DFT-PBEsol predicts that RbAuO2 (space group No. 63) has a unit-cell volume (Z = 4) of 344.6 Å³. r2SCAN+D3(BJ) gives Al2O3 (space group No. 194) a unit-cell volume of 89.56 Å³, a number of formula units Z of 2 and a volume per atom of 8.956 Å³.